DFT results

HSE06 hybrid DFT run on Tc(SeO3)2 (space group P2_1/c, #14) finished: calculated band gap = 3.04 eV
PET-OMAD-S (machine-learned potential) run on Sr2HgGe (space group Pm-3m) finished: volume per atom = 28.6 Å³ per atom
r2SCAN+rVV10 run on La6RuSe5 (lanthanum ruthenium selenide) (space group C2/m, #12) finished: La 5d electron count per atom (filled states) = 2.0, La 5d-band center vs. EF (occupied states) = -2.88 eV, La 4f electron count per atom (filled states) = 0.2, La 4f-band center vs. EF (occupied states) = -2.23 eV, Ru 4d electron count per atom (filled states) = 7.4, Ru 4d-band center vs. EF (occupied states) = -1.99 eV
r2SCAN meta-GGA run on Ca-Mn-Bi compound CaMn2Bi2 (space group P2_1/m, #11) finished: splitting between the top valence band and the next same-spin band = 0.03 eV
HSE06 hybrid DFT run on amorphous Si3N4, S on Si's site, mean over sites (remark: this method missed its lab check in oxides; a learned potential made the glass; only 1 of 6 sites gave a value) finished: Et − EV, vertical transition +1 → +2 = -0.53 eV, vertical CTL (+1 → +2) depth from the CBM = 4.44 eV, Et − EV, vertical transition 0 → +1 = 0.09 eV, vertical CTL (0 → +1) depth from the CBM = 4.01 eV
PET-OMat-S (machine-learned potential) run on Sr2RuCo3Ge4 (strontium ruthenium cobalt germanide) (space group C222, #21), iridium on the cobalt site (IrCo) (site 2 of 3), substitution level 1/9 finished: substitution energy E_sub = -0.62 eV
r2SCAN meta-GGA run on RbSbF4 (space group C2, #5) finished: density ρ = 4.065 g/cm³, average nearest-neighbor distance = 2.140 Å, b-axis lattice constant = 4.712 Å, unit-cell parameter c = 6.568 Å, conventional-cell β = 106.6 °, mean distance between the rubidium site and the 8 closest atoms = 2.941 Å
r2SCAN+rVV10 run on Pt(111) on InTaO4(−111) (wolframite structure) (remark: this method failed a lab check: a work of adhesion's change between two substrates) finished: work of separation = 1.32 J/m2, work of adhesion (limited to the metal's work of cohesion) = 1.32 J/m2, wetting angle θ = 112 °
the study of a defect (r2SCAN, against HSE06's band edges, with one trapped carrier's self-interaction removed) run on MgCdS2 (space group P-4m2), Ag on Cd's site finished: ΔEf of the defect at midgap under optimal growth conditions for its formation = 0.60 eV
r2SCAN with spin–orbit coupling run on Cs2Rb3KF6 (cesium rubidium potassium fluoride) (space group C2/m, #12) finished: spin splitting of the valence band = 0.00 meV, valence-band linear Rashba/Dresselhaus spin-splitting coefficient = 0.00 eV Å, spin splitting ΔCB = 0.00 meV, conduction-band spin-splitting coefficient α = 0.00 eV Å
HSE06 hybrid DFT run on amorphous O0.6667Hf0.1667Si0.1667, molybdenum on the hafnium site (MoHf), site-to-site average (remark: this method failed its lab check; a learned potential made the glass) finished: U_eff = E(q+1) + E(q−1) − 2E(q) at q = +1 = 0.89 eV, U_eff = E(q+1) + E(q−1) − 2E(q) at q = 0 = 0.91 eV
r2SCAN meta-GGA run on Lu-Pd-In compound Lu2Pd2In (space group P4/mbm, #127) finished: N(EF) = 0.45 per eV per atom
learned potential, on a structure that it relaxed and DFT didn't run on Ag-Zn-Al compound AgZnAl (space group P3m1, #156), (01-11)-oriented surface finished: E_ads of CO (MLIP energy and geometry, no DFT relaxation) = -0.12 eV
HSE06 hybrid DFT run on RbNaPu2Cl8 (space group P2/m) finished: calculated Eg^dir = 3.64 eV
r2SCAN meta-GGA run on La-Ir-In compound LaIrIn2 (space group Cmcm, #63) finished: unscreened Drude ħω_p = 3.80 eV, lowest unscreened intraband plasma energy over electric-field directions = 3.57 eV, ħω of the lowest plasmon = 12.37 eV, percentage of solar radiation absorbed by an opaque slab = 47 %, daylight transmittance of a 10 nm film = 23 %, hyperbolic bandwidth = 0.00 eV
r2SCAN meta-GGA run on Ca3YSn12 (space group P4/mmm) finished: modulus of elasticity in shear = 26.1 GPa, Young's modulus of elasticity = 67.2 GPa, Poisson's ratio σ = 0.29, density ρ = 6.42 g/cm³, B = 52.5 GPa, AU = 0.18